At the r²SCAN+rVV10 with HSE06 band edges level, C on As's site in HgGa4As4Se (R3m) (site 3a at 0 0 0.85, in the growth that favours it most) shows a ΔH$_f$ (E$_F$ = E$_{VBM}$ + E$_g$/2) of 2.53 eV. According to r²SCAN+rVV10 with HSE06 band edges, a Te-site vacancy in Ga$_2$TeSe$_4$ (#87) (defect formation energy minimized over growth conditions) has a ΔH$_f$ (E$_F$ = E$_{VBM}$ + E$_g$/2) of 0.63 eV. At the r²SCAN with HSE06 band edges level, an Y-on-Ca substitution in Ca$_4$(CN$_2$)N$_2$ (#62) (Wyckoff 4c, x = 0.14, y = 0.25, z = 0.76, in the chemical potential limit that most favors the defect) shows a ΔH$_f$ (E$_F$ = E$_{VBM}$ + E$_g$/2) of 0.22 eV. According to r²SCAN with HSE06 band edges, a Cu self-interstitial in delafossite LaCuO$_2$ (#166) (defect formation energy minimized over growth conditions) (remark: further charges may be stable) has a ΔH$_f$ (E$_F$ = E$_{VBM}$ + E$_g$/2) of 1.42 eV. According to r²SCAN with HSE06 band edges, F on O's site in RbZr2(PO4)3 (R-3c) (site 36f at 0.05 0.21 0.2, in the growth that favours it most) has a ΔH$_f$ (E$_F$ = E$_{VBM}$ + E$_g$/2) of 0.52 eV. According to r²SCAN+rVV10 with HSE06 band edges, a S antisite on the Cd site in ordered Mg$_{0.2}$Cd$_{0.8}$S (#160) (3a site (0, 0, 0.4), most favorable growth conditions for the defect) has a ΔH$_f$ (E$_F$ = E$_{VBM}$ + E$_g$/2) of 2.09 eV. At the r²SCAN with HSE06 band edges level, a Mg-on-Cu substitution in CuInW$_2$O$_8$ (#15) (defect formation energy minimized over growth conditions) (remark: further charges may be stable) shows a ΔH$_f$ (E$_F$ = E$_{VBM}$ + E$_g$/2) of 0.38 eV. At the r²SCAN+rVV10 with HSE06 band edges level, O on Se's site in Ba2P2Se6 (P21/c) (site 4e at 0.15 0.2 0.96, in the growth that favours it most) (remark: further charges may be stable) shows a ΔH$_f$ (E$_F$ = E$_{VBM}$ + E$_g$/2) of 0.58 eV. At the r²SCAN+rVV10 with HSE06 band edges level, interstitial Cu in alpha-GeTe (R3m) (in the growth that favours it most) shows a ΔH$_f$ (E$_F$ = E$_{VBM}$ + E$_g$/2) of 1.42 eV. At the r²SCAN with HSE06 band edges level, interstitial Sr in SrY2O4 (Fd-3m) (in the growth that favours it most) (remark: further charges may be stable) shows a ΔH$_f$ (E$_F$ = E$_{VBM}$ + E$_g$/2) of -0.41 eV. According to r²SCAN with HSE06 band edges, a Li-on-Zn substitution in ordered Mg$_{0.125}$Zn$_{0.875}$Se (#216) (Wyckoff position 4b at (0.5, 0.5, 0.5), most favourable chemical potential limit for the defect) has a ΔH$_f$ (E$_F$ = E$_{VBM}$ + E$_g$/2) of 0.01 eV. According to r²SCAN+rVV10 with HSE06 band edges, Al on Mg's site in Mg2HgZnSe4 (I-42m) (in the growth that favours it most) has a ΔH$_f$ (E$_F$ = E$_{VBM}$ + E$_g$/2) of -0.21 eV. According to r²SCAN+rVV10 with HSE06 band edges, a Sn-site vacancy in ordered CdSnSb$_{0.5}$P$_{1.5}$ (#5) (defect formation energy minimized over growth conditions) has a ΔH$_f$ (E$_F$ = E$_{VBM}$ + E$_g$/2) of 1.17 eV. At the r²SCAN with HSE06 band edges level, a Rb-site vacancy in hexagonal RbMgF$_3$ (#194) (4f position, fractional coordinates 1/3, 2/3, 0.1, growth conditions that best promote this defect) (remark: further charges may be stable) shows a ΔH$_f$ (E$_F$ = E$_{VBM}$ + E$_g$/2) of -1.09 eV. At the r²SCAN+rVV10 with HSE06 band edges level, a Zn-site vacancy in CdZn$_2$Te$_3$ (#9) (4a site (0.0, 0.25, 0.5), most favorable growth conditions for the defect) shows a ΔH$_f$ (E$_F$ = E$_{VBM}$ + E$_g$/2) of 0.51 eV. At the r²SCAN with HSE06 band edges level, a Sr-site vacancy in Sr$_5$Mo$_2$N$_7$ (#2) (2i, frac. coords. 0.1 0.21 0.42, growth conditions minimizing the defect's E$_{form}$) (remark: further charges may be stable) shows a ΔH$_f$ (E$_F$ = E$_{VBM}$ + E$_g$/2) of 1.37 eV. At the r²SCAN with HSE06 band edges level, Ba on Cs's site in Cs2HfF6 (P-3m1) (in the growth that favours it most) (remark: further charges may be stable) shows a ΔH$_f$ (E$_F$ = E$_{VBM}$ + E$_g$/2) of -1.72 eV. At the r²SCAN with HSE06 band edges level, a F-on-O substitution in GeSi$_2$O$_6$ (#15) (8f (0.11, 0.12, 0.55), growth conditions giving the lowest defect formation energy) shows a ΔH$_f$ (E$_F$ = E$_{VBM}$ + E$_g$/2) of 1.19 eV. At the r²SCAN+rVV10 with HSE06 band edges level, an In-on-Cd substitution in ordered Hg$_{0.25}$Cd$_{0.75}$Te (#121) (Wyckoff position 2b at (0, 0, 0.5), most favourable chemical potential limit for the defect) shows a ΔH$_f$ (E$_F$ = E$_{VBM}$ + E$_g$/2) of -0.01 eV. At the r²SCAN+rVV10 with HSE06 band edges level, Te on S's site in 2H-MoS2 (P63/mmc) (in the growth that favours it most) shows a ΔH$_f$ (E$_F$ = E$_{VBM}$ + E$_g$/2) of 0.22 eV. At the r²SCAN with HSE06 band edges level, a N-on-O substitution in ordered BaHf$_{0.5}$Ti$_{0.5}$O$_3$ (#99) (Wyckoff position 1b at (0.5, 0.5, 0.96), most favourable chemical potential limit for the defect) (remark: further charges may be stable) shows a ΔH$_f$ (E$_F$ = E$_{VBM}$ + E$_g$/2) of 1.67 eV. At the r²SCAN with HSE06 band edges level, a F-on-S substitution in ordered CuAlSe$_{1.5}$S$_{0.5}$ (#5) (defect formation energy minimized over growth conditions) (remark: further charges may be stable) shows a ΔH$_f$ (E$_F$ = E$_{VBM}$ + E$_g$/2) of 2.13 eV. According to r²SCAN with HSE06 band edges, an As-site vacancy in chalcopyrite BeGeAs$_2$ (defect formation energy minimized over growth conditions) has a ΔH$_f$ (E$_F$ = E$_{VBM}$ + E$_g$/2) of 2.13 eV. According to r²SCAN+rVV10 with HSE06 band edges, N on Te's site in Cd3ZnTe4 (I-42m) (in the growth that favours it most) has a ΔH$_f$ (E$_F$ = E$_{VBM}$ + E$_g$/2) of 2.52 eV. At the r²SCAN with HSE06 band edges level, a Be-on-B substitution in ordered AgBSe$_{0.5}$S$_{1.5}$ (#5) (defect formation energy minimized over growth conditions) shows a ΔH$_f$ (E$_F$ = E$_{VBM}$ + E$_g$/2) of -0.50 eV. According to r²SCAN with HSE06 band edges, H at an interstitial site in RhSbS$_3$ (#62) (defect formation energy minimized over growth conditions) has a ΔH$_f$ (E$_F$ = E$_{VBM}$ + E$_g$/2) of 1.09 eV. At the r²SCAN with HSE06 band edges level, a Ho-on-Cd substitution in Ba$_3$CdTa$_2$O$_9$ (#164) (defect formation energy minimized over growth conditions) (remark: further charges may be stable) shows a ΔH$_f$ (E$_F$ = E$_{VBM}$ + E$_g$/2) of -0.86 eV. According to r²SCAN with HSE06 band edges, a N-on-O substitution in Cd$_2$OSe (#122) (defect formation energy minimized over growth conditions) has a ΔH$_f$ (E$_F$ = E$_{VBM}$ + E$_g$/2) of 2.95 eV. At the r²SCAN+rVV10 with HSE06 band edges level, O on Bi's site in Ca6Bi2AsP (P21/c) (in the growth that favours it most) shows a ΔH$_f$ (E$_F$ = E$_{VBM}$ + E$_g$/2) of 2.07 eV. At the r²SCAN with HSE06 band edges level, a Li-on-Mg substitution in MgTa$_2$O$_6$ (#60) (defect formation energy minimized over growth conditions) (remark: further charges may be stable) shows a ΔH$_f$ (E$_F$ = E$_{VBM}$ + E$_g$/2) of 0.48 eV. According to r²SCAN with HSE06 band edges, O vacancy in PdSO4 (C2/c) (site 8f at 0.17 0.06 0.79, in the growth that favours it most) (remark: further charges may be stable) has a ΔH$_f$ (E$_F$ = E$_{VBM}$ + E$_g$/2) of 0.74 eV. At the r²SCAN with HSE06 band edges level, interstitial O in BaNb2O6 (Pbam) (in the growth that favours it most) shows a ΔH$_f$ (E$_F$ = E$_{VBM}$ + E$_g$/2) of 2.33 eV.